Calculated properties

- La2Cu4Zn3Al [P-4m2]: DFT-r2SCAN DOS at the Fermi level 0.62 per eV per atom
- SrCa3Ru4O12 [Pm]: DFT-r2SCAN DOS at the Fermi level 0.34 per eV per atom
- Ag2PS5 [Cm, No. 8]: r2SCAN+rVV10 DOS at the Fermi level 0.33 per eV per atom
- Y3Pd2Au3 [P-62m, No. 189]: DFT-r2SCAN DOS at the Fermi level 0.62 per eV per atom
- Ni14GaSi [P4/mmm, No. 123]: DFT-r2SCAN DOS at the Fermi level 1.17 per eV per atom
- Ba3Ni7B2 [R-3m, No. 166]: DFT-r2SCAN DOS at the Fermi level 0.39 per eV per atom
- Sc6CSe3 [P21/c, No. 14]: DFT-r2SCAN DOS at the Fermi level 0.65 per eV per atom
- SrLa2Ag6 [P6/mmm]: DFT-r2SCAN DOS at the Fermi level 0.70 per eV per atom
- SrMgCu2Ga2 [P-3m1]: DFT-r2SCAN DOS at the Fermi level 0.34 per eV per atom
- La2PdAg [P21/m, No. 11]: DFT-r2SCAN DOS at the Fermi level 0.90 per eV per atom
- Ti4VIr3 [Pmmm]: DFT-r2SCAN DOS at the Fermi level 0.52 per eV per atom
- Sr3TiTaO7 [Imm2, No. 44]: r2SCAN+U DOS at the Fermi level 0.11 per eV per atom
- WCuAl2 [Cmmm]: DFT-r2SCAN DOS at the Fermi level 0.36 per eV per atom
- LaAu3Ga2 [C2/m, No. 12]: DFT-r2SCAN DOS at the Fermi level 0.43 per eV per atom
- Ag2CuSn [F-43m, No. 216]: DFT-r2SCAN DOS at the Fermi level 0.22 per eV per atom
- SrYMg6 [Amm2]: DFT-r2SCAN DOS at the Fermi level 0.72 per eV per atom